Simulation summary

formula  symmetry  system  theory  result
Ag1 Cl8 Na2 U1  P2/m, monoclinic  -  r2SCAN+U shifted to the HSE06 gap  calculated E_onset − E_g 0.03 eV; α at 589 nm (direct transitions only) 2.8 per μm; photovoltaic efficiency limit of a 0.5 μm film from direct optical transitions 25.8 %
Ba1 S3 Sr1 Zn1  Pnma, orthorhombic  at 600 K  r2SCAN+rVV10  frequency at which the normalised accumulated lattice thermal conductivity for 100 nm crystallites reaches 50% 51 cm-1; frequency at which the normalised accumulated lattice thermal conductivity for 100 nm crystallites reaches 90% 123 cm-1
BaZn2GeGa  I4mm  -  SevenNet-0 (machine-learned potential)  formation energy per atom -0.4 eV atom⁻¹
IrSiSe  P21/c  -  r2SCAN shifted to the HSE06 gap  long-wavelength refractive index 3.69; ε_∞ 13.6; index of refraction at 589 nm 4.39; static electronic birefringence 0.215; Δn at 589 nm 0.472; threshold energy for direct absorption of 1 per micrometer 1.75 eV
CuNiGaF6  P-31c  -  r2SCAN+U  volume 12 A^3/atom
La4SbAs3  Pmmm  -  r2SCAN+rVV10  La 5d PDOS per atom integrated over occupied states 1.9; La 4f PDOS per atom integrated over occupied states 0.2; band center ε_4f − E_F of occupied La states -1.17 eV; Sb 5s PDOS per atom integrated over occupied states 1.5; band center ε_5s − E_F of occupied Sb states -8.35 eV; Sb 5p PDOS per atom integrated over occupied states 3.8
TiVFeRu  P4mm  -  r2SCAN  minimum vanadium–iron bond distance d_min 2.53 Å; minimum vanadium–ruthenium bond distance d_min 2.59 Å; minimum titanium–iron bond distance d_min 2.60 Å
V2MoRe  Fm-3m  -  r2SCAN  volume 14 A^3/atom